Crystal & Space group & Method & Result \\
\hline
Zr$_{7}$HfC$_{6}$N$_{2}$ & C2/m, #12 & DFT-r2SCAN & unit cell volume 408.2 Å³; number of formula units Z 2 \\
IrLi$_{2}$AgH$_{6}$ & P$\bar{3}$m1, #164 & SG4 & unit cell volume 103.1 Å³; number of atoms in the cell 10 \\
AgBi8Ga16S31 & P1 & DFT-r2SCAN & unit cell volume (Z = 1) 1393 Å³; volume per atom 24.87 Å³ \\
GaZn$_{2}$LiO$_{4}$ & I$\bar{4}$2m, #121 & DFT-r2SCAN & unit cell volume (Z = 2) 181.3 Å³ \\
SnLa$_{2}$CaO$_{6}$ & R3, #146 & DFT-r2SCAN & unit cell volume (hexagonal axes) 436.0 Å³; number of formula units Z 3; volume per atom 14.53 Å³ \\
SrHfTa2O6 & Pmmm & r²SCANh & unit cell volume (Z = 4) 510.4 Å³ \\
Ni$_{4}$TmAs$_{2}$ & P4$_{2}$/mnm, #136 & DFT-PBE & unit cell volume (14 atoms) 195.0 Å³ \\
Bi3SbSeTe5 & Cm & r²SCAN+D3(BJ) & unit cell volume (Z = 2) 670.8 Å³ \\
MgZrCd & P4/nmm & DFT-PBEsol & unit cell volume 126.7 Å³; number of formula units Z 2 \\
Te (tellurium) & C2, #5 & DFT-PBE & unit cell volume 210.7 Å³; number of atoms in the cell 6 \\
Tl$_{2}$CdPd$_{3}$ & P6/mmm, #191 & DFT-HSE06 & unit cell volume 128.8 Å³; number of atoms in the cell 6 \\
HfNiN$_{2}$ & I4$_{1}$/amd, #141 & DFT-r2SCAN & unit cell volume 169.1 Å³; number of formula units Z 4 \\
Ti$_{3}$GeO$_{8}$ & Cmmm, #65 & r²SCAN+rVV10 & unit cell volume (24 atoms) 241.9 Å³ \\
fcc ruthenium metal & - & DFT-PBE & unit cell volume 55.26 Å³; number of atoms in the cell 4 \\
Ca$_{2}$NCl (calcium nitride chloride) & P6$_{3}$/mmc, #194 & DFT-PBEsol & unit cell volume 147.9 Å³; number of formula units Z 2; volume per atom 18.49 Å³ \\
ZnRh$_{4}$La$_{2}$Ge$_{3}$ & P$\bar{4}$m2, #115 & HSEsol & unit cell volume (Z = 1) 179.2 Å³ \\
LiSnTa2S4 & R-3m & r²SCAN+rVV10 & unit cell volume (hexagonal axes, Z = 3) 435.8 Å³ \\
VPd2Ag & P4/mmm & optPBE-vdW & unit cell volume 62.03 Å³; number of atoms in the cell 4 \\
Ga$_{6}$Te$_{5}$Se & P$\bar{6}$2m, #189 & r²SCAN+rVV10 & unit cell volume 703.9 Å³; number of atoms in the cell 24; volume per atom 29.33 Å³ \\
B1 cadmium sulphide & - & DFT (LDA) & unit cell volume (8 atoms) 153.9 Å³ \\
Sn$_{3}$Pt$_{2}$Ba$_{3}$ & Cmcm, #63 & DFT-r2SCAN & unit cell volume (Z = 4) 984.3 Å³ \\
AgMnF3 & I4/mcm & DFT-HSE06 & unit cell volume (20 atoms) 276.4 Å³ \\
Si4GeC3 & P-43m & MACE-MPA-0 (machine-learned potential) & unit cell volume (8 atoms) 102.4 Å³; volume per atom 12.81 Å³ \\
Pd$_{2}$NiTi$_{3}$Ge$_{2}$Si & Amm2, #38 & DFT (LDA) & unit cell volume (Z = 2) 252.0 Å³; volume per atom 14.00 Å³ \\
PdNb$_{2}$Te$_{6}$ & C2/m, #12 & r²SCAN+rVV10 & unit cell volume (18 atoms) 491.6 Å³ \\
Y2ZrN3 & P-3m1 & MACE-MPA-0 (machine-learned potential) & unit cell volume (6 atoms) 83.05 Å³ \\
UAgSr$_{2}$S$_{5}$ & Cmc2$_{1}$, #36 & r²SCAN+rVV10 & unit cell volume 871.6 Å³; number of atoms in the cell 36 \\
LuCd$_{4}$O$_{10}$B$_{3}$ & Cm, #8 & PBE+D3 & unit cell volume (Z = 2) 428.8 Å³ \\
Sc$_{2}$Zn$_{2}$S$_{2}$Se$_{3}$ & P$\bar{3}$m1, #164 & HSE06+D3(BJ) & unit cell volume 201.9 Å³; number of formula units Z 1 \\
SiO2 & P6522 & PET-MAD-S 1.6 (machine-learned potential) & unit cell volume 323.8 Å³; number of atoms in the cell 18 \\
ReMoTe$_{4}$ & Cm, #8 & PBE+D3(BJ) & unit cell volume 291.0 Å³; number of formula units Z 2 \\
Pb$_{2}$SSe & R$\bar{3}$m, #166 & DFT-PBEsol & unit cell volume (hexagonal axes) 648.3 Å³; number of formula units Z 6; volume per atom 27.01 Å³ \\